Computed values

Compound  Space group  Functional  Result
Ba2Zn2Ga  C2/m, No. 12  r²SCAN  average partial charge on barium by Bader partitioning 1.06 e; average partial charge on zinc by Bader partitioning -0.67 e; average partial charge on gallium by Bader partitioning -0.78 e
TlNp2Cl7  C2/m  r2SCAN+U  average partial charge on thallium by Bader partitioning 0.83 e; average partial charge on neptunium by Bader partitioning 2.13 e; average partial charge on chlorine by Bader partitioning -0.73 e
BaZnAl  P-6m2, No. 187  r²SCAN  average partial charge on barium by Bader partitioning 1.19 e; average partial charge on zinc by Bader partitioning -1.19 e; average partial charge on aluminum by Bader partitioning -0.01 e
La2AuAl3  P63/mmc  r²SCAN  average partial charge on lanthanum by Bader partitioning 1.06 e; average partial charge on gold by Bader partitioning -2.23 e; average partial charge on aluminum by Bader partitioning 0.04 e